{"formula": "orthorhombic Cd3GaSb3", "sg": "Pca2_1", "xc": "r2SCAN+rVV10", "conventional cell volume [Å³]": 788.2, "number of formula units Z": 4}
{"formula": "orthorhombic KNa2CuO2", "sg": "Pnnm", "xc": "DFT-r2SCAN", "cell volume [Å³]": 194.2, "number of atoms in the cell": 12, "volume per atom [Å³]": 16.18}
{"formula": "monoclinic MoTlOCl4", "sg": "C2", "xc": "r2SCAN+rVV10", "volume of the unit cell [Å³]": 328.2, "number of formula units Z": 2}
{"formula": "hexagonal Al3PAs2", "sg": "P6_3mc", "xc": "DFT (LDA)", "unit cell volume [Å³]": 260.2, "number of formula units Z": 2}
{"formula": "monoclinic InSbTe3", "sg": "Cc", "xc": "DFT-PBE", "unit cell volume (Z = 4) [Å³]": 769.9, "volume per atom [Å³]": 38.49}
{"formula": "trigonal Al2PSb", "sg": "P3m1", "xc": "PET-OMAD-S (machine-learned potential)", "cell volume [Å³]": 97.85, "number of atoms in the cell": 4}
{"formula": "rhombohedral BaSrI4", "sg": "R-3m", "xc": "DFT-PBEsol", "volume of the conventional unit cell (hexagonal axes) [Å³]": 775.9, "number of formula units Z": 3}
{"formula": "triclinic C10H6Cl4CuF2N2", "sg": "P-1", "xc": "r2SCAN+rVV10", "cell volume V [Å³]": 650.5, "number of formula units Z": 2}